| crystal | symmetry | functional | C_abs/V of a small sphere in water (400–700 nm) [μm²/μm³] | C_abs/V of a small sphere in water (700–1350 nm) [μm²/μm³] |
|---|---|---|---|---|
| tetragonal BaLaTi2O6 | #123 | r²SCAN+U | 2.1 | 14 |
| orthorhombic BaPd | #63 | DFT-r2SCAN | 18 | 7.2 |
| cubic Cu3AlTe4 | #215 | DFT-r2SCAN | 5.6 | 29 |
| orthorhombic Y5Si2Bi2 | #64 | r²SCAN+rVV10 | 15 | 5.4 |
| monoclinic Sr2Pd2As | #12 | r²SCAN+rVV10 | 24 | 7.8 |
| TbZn3 | Pnma | DFT-r2SCAN | 14 | 4.9 |
| orthorhombic Sr3Pt2Ga9 | #71 | DFT-r2SCAN | 16 | 4.8 |
| orthorhombic PdPtAg4 | #47 | DFT-r2SCAN | 23 | 5.9 |
| rhombohedral CuTi2S4 | - | DFT-r2SCAN | 18 | 5.7 |
| YAu8In2 | C2/m | DFT-r2SCAN | 19 | 4.1 |
| orthorhombic BaSrGe4 | #71 | DFT-r2SCAN | 14 | 12 |
| rhombohedral PtRhO2 | #166 | DFT-r2SCAN | 15 | 8.1 |